[r²SCAN+D4] FOY in P-3m1: unit-cell volume = 165.1 Å³, number of formula units Z = 4
[DFT-LDA] AlGaK4Li2P4 in I222: unit cell volume = 518.5 Å³, number of formula units Z = 2, volume per atom = 21.60 Å³
[PET-MAD-S 1.6 (machine-learned potential)] SnSi2O6 in C2: unit cell volume (18 atoms) = 256.8 Å³, volume per atom = 14.27 Å³
[SevenNet-l3i5 (machine-learned potential)] Lu2InGaO6 in R3: volume of the unit cell (hexagonal axes) = 378.1 Å³, number of formula units Z = 3
[r2SCAN meta-GGA] BZr in R-3m: unit cell volume (hexagonal axes, 12 atoms) = 166.9 Å³
[r²SCAN+rVV10] LiSn3Sr2 in P6/mmm: cell volume = 362.0 Å³, number of atoms in the cell = 12
[r2SCAN meta-GGA] MgPdPtCu in I4/mmm: unit cell volume (Z = 4) = 228.6 Å³
[rev-vdW-DF2] BrCdI3Sn in Cm: cell volume (12 atoms) = 443.0 Å³
[DFT (PBE)] ReW4 in C2/m: cell volume V (Z = 2) = 158.9 Å³
[r2SCAN meta-GGA] Co4GeMn3 in Cmcm: conventional cell volume = 368.0 Å³, number of atoms in the cell = 32
[r2SCAN meta-GGA] La2Zr3Zn2 in R3m: unit cell volume (hexagonal axes) = 520.6 Å³, number of atoms in the cell = 21, volume per atom = 24.79 Å³
[DFT (PBEsol)] Al5CoCu3Ni in Cm: unit cell volume (Z = 2) = 261.9 Å³, volume per atom = 13.10 Å³
[r2SCAN meta-GGA] CdPd5 in Cmmm: conventional cell volume (12 atoms) = 186.3 Å³
[PET-MAD-S 1.6 (machine-learned potential)] Sr2PtZn in Amm2: unit-cell volume = 225.0 Å³, number of atoms in the cell = 8
[DFT (PBEsol)] NiPt2Ru in P4/mmm: volume of the conventional unit cell = 54.09 Å³, number of formula units Z = 1, volume per atom = 13.52 Å³
[HSE06 hybrid DFT] Ag2CoSiTe4 in I-4 (remark: not the ground state): volume of the conventional unit cell (Z = 2) = 476.4 Å³, volume per atom = 29.77 Å³
[r2SCAN meta-GGA] IrKO6SrTa in F-43m: conventional cell volume = 497.6 Å³, number of atoms in the cell = 40
[PET-OMAD-S (machine-learned potential)] Ta2V2C3 in R3m: unit cell volume (hexagonal axes, 21 atoms) = 228.5 Å³
[BEEF-vdW] CaGa4Zn2 in I4/mmm: cell volume V (14 atoms) = 276.9 Å³, volume per atom = 19.78 Å³
[r2SCAN meta-GGA] Ga2Al2N3P in R3m: unit cell volume (hexagonal axes, 24 atoms) = 308.1 Å³, volume per atom = 12.84 Å³
[PET-MAD-S 1.6 (machine-learned potential)] BiHf2SbTi2 in I4mm: unit cell volume = 247.5 Å³, number of atoms in the cell = 12
[r²SCAN+U] CuIrNi16O18 in P312: volume of the unit cell = 334.8 Å³, number of formula units Z = 1, volume per atom = 9.300 Å³
[MACE-MPA-0 (machine-learned potential)] Ba2RuSe6Sr in I4/m: volume of the unit cell (20 atoms) = 590.0 Å³
[PET-OMat-S (machine-learned potential)] zircon-type GdO4V: cell volume = 341.8 Å³, number of formula units Z = 4